Calculated properties

With r²SCAN, we obtain for MoRu (space group P4/nmm) a computed band gap of 0.00 eV. In the lab, Mo0.5Ru0.5 (alloy) shows a band gap of 0 eV (a metal, no gap).